Computed values

rhombohedral In<sub>2</sub>Al<sub>2</sub>P<sub>3</sub>As [R3m], +1% uniaxial strain along [0001] by PET-OMat-S+D3(BJ) (machine-learned potential) -> E(ε) − E(0) 0.810 meV atom⁻¹, uniaxial stress (tension positive) 1.153 GPa
trigonal Mg<sub>2</sub>Zn<sub>2</sub>S<sub>3</sub>Se [P3m1], -1% uniaxial strain along [11-20] by PBEsol -> E(ε) − E(0) 0.445 meV atom⁻¹, uniaxial stress (tension positive) -0.660 GPa
moncheite (platinum ditelluride), -2% biaxial strain in the (0001) plane by PET-OMat-S (machine-learned potential) -> E(ε) − E(0) 9.029 meV atom⁻¹, average in-plane normal stress (+ tensile, − compressive) -2.736 GPa
zinc-blende beryllium sulphide, -2% biaxial strain in the (110) plane by mBEEF -> E(ε) − E(0) 8.814 meV atom⁻¹, average in-plane normal stress (+ tensile, − compressive) -4.885 GPa
monoclinic Ba<sub>2</sub>YAg<sub>5</sub>S<sub>6</sub> [C2/m], +0.5% biaxial strain in the (010) plane by PET-MAD-S 1.6 (machine-learned potential) -> E(ε) − E(0) 0.384 meV atom⁻¹, average in-plane normal stress (+ tensile, − compressive) 0.516 GPa
monoclinic Cs<sub>2</sub>CaCd<sub>2</sub>S<sub>4</sub> [C2/m], -1.2% uniaxial strain along [100] by PBEsol -> E(ε) − E(0) 0.535 meV atom⁻¹, uniaxial stress (tension positive) -0.515 GPa
hexagonal calcium zinc oxysulfide (CaZnOS) [P6<sub>3</sub>mc], +0.75% uniaxial strain along [11-20] by PBEsol -> E(ε) − E(0) 0.297 meV atom⁻¹, uniaxial stress (tension positive) 0.750 GPa
low quartz (silicon dioxide), +1.5% uniaxial strain along [0001], other dimensions held by GAM -> E(ε) − E(0) 0.480 meV atom⁻¹, uniaxial stress (tension positive) 1.600 GPa
orthorhombic BaHgSe<sub>2</sub> [Amm2], +2% uniaxial strain along [100], other dimensions held by r²SCAN -> E(ε) − E(0) 2.440 meV atom⁻¹, uniaxial stress (tension positive) 1.213 GPa
Hf2PdN [Cmcm], +3% uniaxial strain along [100], other dimensions held by MACE-MPA-0 (machine-learned potential) -> E(ε) − E(0) 11.01 meV atom⁻¹, uniaxial stress (tension positive) 7.626 GPa
InGa2AlAs4 [Pmm2], +1.6% biaxial strain in the (001) plane, other dimensions held by PBEsol -> E(ε) − E(0) 5.491 meV atom⁻¹, average in-plane normal stress (+ tensile, − compressive) 2.212 GPa
low-pressure magnesium boronitride, +0.75% biaxial strain in the (0001) plane by PET-MAD-S 1.6 (machine-learned potential) -> E(ε) − E(0) 0.865 meV atom⁻¹, average in-plane normal stress (+ tensile, − compressive) 1.481 GPa
monoclinic Ag<sub>6</sub>Cu [C2/m], +3.6% shear strain between [100] and [010] by r²SCAN -> E(ε) − E(0) 3.185 meV atom⁻¹, τ 1.744 GPa
tialite (aluminium titanate), +2% uniaxial strain along [001] by rigid-ion Morse (force field) (remark: doubtful: it relaxed to a cell whose proportions differ from the given one's by over 8%) -> E(ε) − E(0) 2.012 meV atom⁻¹, uniaxial stress (tension positive) 3.062 GPa
trigonal CaSn<sub>2</sub> [P-3m1], +3% uniaxial strain along [11-20] by LDA -> E(ε) − E(0) 2.240 meV atom⁻¹, uniaxial stress (tension positive) 0.773 GPa
zinc-blende SiGe [F-43m], +1% uniaxial strain along [001] by Tersoff (force field) -> E(ε) − E(0) 0.721 meV atom⁻¹, uniaxial stress (tension positive) 1.092 GPa
tetragonal digallium pentatelluride (Ga<sub>2</sub>Te<sub>5</sub>) [I4/m], -2.4% uniaxial strain along [001] by r²SCAN -> E(ε) − E(0) 3.572 meV atom⁻¹, uniaxial stress (tension positive) -1.439 GPa
trigonal GaBNP [P3m1], -3% biaxial strain in the (10-10) plane by PET-OMat-S (machine-learned potential) -> E(ε) − E(0) 28.12 meV atom⁻¹, average in-plane normal stress (+ tensile, − compressive) -12.90 GPa
delafossite silver indium oxide [R-3m], -2.4% uniaxial strain along [1-100] by r²SCAN -> E(ε) − E(0) 3.803 meV atom⁻¹, uniaxial stress (tension positive) -3.419 GPa
orthorhombic In<sub>3</sub>AlP<sub>2</sub>Sb<sub>2</sub> [Amm2], +2% uniaxial strain along [100] by r²SCAN -> E(ε) − E(0) 2.793 meV atom⁻¹, uniaxial stress (tension positive) 1.557 GPa
monoclinic RbKAuAs [P2<sub>1</sub>/m], -0.75% biaxial strain in the (010) plane by MACE-MPA-0 (machine-learned potential) -> E(ε) − E(0) 0.477 meV atom⁻¹, average in-plane normal stress (+ tensile, − compressive) -0.320 GPa
monoclinic antimony(III) sulfide (Sb<sub>2</sub>S<sub>3</sub>) [P2<sub>1</sub>/c], -1.6% biaxial strain in the (010) plane by rVV10 -> E(ε) − E(0) 2.912 meV atom⁻¹, average in-plane normal stress (+ tensile, − compressive) -1.117 GPa
trigonal InGa<sub>7</sub>Se<sub>6</sub>S<sub>2</sub> [P3m1], -1% uniaxial strain along [11-20] by rVV10 -> E(ε) − E(0) 0.616 meV atom⁻¹, uniaxial stress (tension positive) -0.789 GPa
monoclinic CaOF [C2/m], +3.6% biaxial strain in the (001) plane, other dimensions held by r²SCAN+rVV10 -> E(ε) − E(0) 21.26 meV atom⁻¹, average in-plane normal stress (+ tensile, − compressive) 6.718 GPa